[r2SCAN meta-GGA] Ag4Cu4Ni (I4/mmm, #139): unit-cell volume (Z = 2) = 251.1 Å³, volume per atom = 13.95 Å³
[PET-MAD-S 1.6 (machine-learned potential)] TaTiSi2 (Pmm2, #25): unit-cell volume (Z = 1) = 60.91 Å³, volume per atom = 15.23 Å³